Simulation summary

compound  space group  case  method  remark  result
P42/mnm MnF2(110) on Pmn21 AgCd2GaS4(100)  -  -  r2SCAN+rVV10 with HSE06 band edges  -  barrier height for holes going from MnF2 to AgCd2GaS4 -0.646 eV; barrier height for electrons going from AgCd2GaS4 to MnF2 1.95 eV
CuZn16Sn15Sb16As16  P1  -  r2SCAN+rVV10  -  incompressibility 57 GPa
Sc2Cu6Ge  C2/m  -1.5% uniaxial strain along [100]  DFT-PBEsol  doubtful  E_strained − E_unstrained 1.667 meV per atom
alpha-Al2O3  R-3c  F on O's site next to interstitial O  DFT-HSE06  the host may rearrange around F_O–O_i(+1); F_O–O_i(0) has rearranged away from the named sites  metastable (0/1+) charge transition level above the VBM 3.26 eV; metastable donor ionization energy (0/1+) 4.84 eV
CdInPSe  R3m  -  PET-OMAD-S (machine-learned potential)  -  incompressibility 57 GPa
SrMnSbF  P4/nmm  -  DFT-r2SCAN  -  average Sr vibrational frequency ωav 117 cm-1; average Mn vibrational frequency ωav 160 cm-1; average Sb vibrational frequency ωav 114 cm-1; average F vibrational frequency ωav 231 cm-1
ScTa2C3  Immm  -  DFT-r2SCAN  -  real dielectric function ε1(633 nm) 5.5; imaginary part of the dielectric constant at a wavelength of 633 nm 7.1
MgGaAlGeAs4  I-4  (103) facet  DFT-r2SCAN  -  surface energy γ 0.78 J/m2